Computed values

crystal, space group, functional, result
cubic indium, Pm-3m, PBEsol+D3(BJ), unit-cell volume 25.67 Å³; number of atoms in the cell 1; volume per atom 25.67 Å³
tetragonal Cu2GaBO4, I-4, HSEsol, unit-cell volume (Z = 2) 152.5 Å³
gold, -, WC, conventional cell volume (4 atoms) 69.23 Å³
beta-zirconium nitride chloride, -, PET-OMAD-S+D3(BJ) (machine-learned potential), unit-cell volume (hexagonal axes) 293.6 Å³; number of formula units Z 6
orthorhombic TiNiSi2, Pmmn, RPBE, cell volume 110.0 Å³; number of atoms in the cell 8
Sc4SbTeSe2, P2/m, r2SCAN, cell volume V (8 atoms) 182.5 Å³
tetragonal Mo3NbN4, I4/mmm, HISS, unit cell volume (16 atoms) 159.2 Å³
trigonal Re2S3Se, P3m1, r2SCAN+rVV10, volume of the conventional unit cell 110.7 Å³; number of formula units Z 1; volume per atom 18.46 Å³